First-principles data

According to DFT (r2SCAN), BaSr₂Ga₂Al₃ in P6₃/mmc has a bulk modulus B of 44 GPa.
According to r2SCAN+rVV10, glassy germanium tellurium oxide (Ge/(Ge+Te) = 0.1) (remark: a learned potential made the glass) has a Cahill-Pohl minimum thermal conductivity at 300 K of 0.60 W/m·K, a Cahill–Pohl κ_min in the high-temperature limit of 0.62 W/m·K, a longitudinal elastic wave speed of 3.26 km s⁻¹ and a transverse sound velocity vt of 1.84 km s⁻¹.
At the HSE06+D3 level, LaLuCl2Br4 in C2 shows a calculated electronic band gap of 5.39 eV.
According to DFT (r2SCAN), Ca 2p core electrons in CaCu₂O₃ in Pmmn (reference: calcium, in space group 225) has a BE relative to the VBM of 344.51 eV, a core-electron binding energy shift (ΔCEBE) of -1.69 eV, an initial-state contribution to the core-level shift of -3.89 eV and a final-state contribution to the CLS of 2.20 eV.
At the DFT (r2SCAN) level, Ta₅Sb₄ in I4/m shows a rigidity modulus of 58 GPa and a Young's modulus of elasticity of 148 GPa.
At the DFT (r2SCAN) level, Ca₂PtN₂ in I4/mmm (600 K) shows a κL ∥ a (within one 100 nm grain) of 2.8 W/m·K, a lattice thermal conductivity along the b axis within a single 100 nm grain of 2.8 W/m·K and a lattice contribution to the thermal conductivity along c within one grain of size 100 nm of 3.8 W/m·K.
At the DFT (r2SCAN) level, Ba4CuAsS3 in P63/mmc shows a net spin moment of 0.00 μB/atom.
At the SevenNet-l3i5 (machine-learned potential) level, In₂Ga₂SeTe₃ in R3m ((0001) in-plane biaxial strain of -2.4%) shows a strain-induced change in total energy of 6.407 meV per atom and a mean in-plane stress σ∥ (positive = tensile) of -1.570 GPa.
According to HSE06 with spin–orbit coupling, the AlGaN (87.5% Al)–AlGaN (50% Al) heterointerface, strained to AlN (0001) has a barrier height for electrons going from Al₀.₈₇₅Ga₀.₁₂₅N to Al₀.₅Ga₀.₅N of -0.565 eV, a calculated bandgap of Al₀.₈₇₅Ga₀.₁₂₅N of 5.327 eV and a calculated bandgap of Al₀.₅Ga₀.₅N of 4.367 eV.
According to r2SCAN+rVV10 with HSE06 band edges, the cubic CsBr(110)/rhombohedral AlF₃(101̄4) interface has a barrier height for holes going from CsBr to AlF₃ of 6.24 eV and a barrier height for electrons going from AlF₃ to CsBr of 1.06 eV.
At the DFT (PBEsol) level, MoWCo₄Ni₂ in Cmmm shows an average DOS within approximately ±0.2 eV of the Fermi level of 1.203 states/eV per atom.
According to hybrid DFT (HSE06), NbMoCu₃Al₃ in Pmm2 (+2.4% uniaxial deformation along [001]) has an average DOS within approximately ±0.2 eV of the Fermi level of 0.359 states/eV per atom.
According to rSCAN, AlP₃ in R3̄m has an average DOS within approximately ±0.2 eV of the Fermi level of 0.053 states/eV per atom.
According to HISS, Hf2ZrTi3Sn3 in Amm2 has a calculated electronic band gap of 0.00 eV.
At the r2SCAN+rVV10 level, Cs3AcU2Te6 in C2/m shows an average Bader charge of Cs of 0.76 e, an average Bader charge of Ac of 1.91 e, an average Bader charge of U of 1.73 e and an average Bader charge of Te of -1.28 e.
At the r2SCAN+rVV10 level, SrTe₂ in I4/mcm shows a net spin moment of 0.00 μB/atom.